According to the study of a defect in DD-RSH-CAM (with r2SCAN's lattice and size correction), hydrogen at an interstitial site in tetragonal ordered Hg0.5Cd0.25Zn0.25S (space group I-42m, No. 121) has a formation energy of interstitial H⁺ at the valence-band top, from H2 gas, by DD-RSH-CAM of -0.14 eV.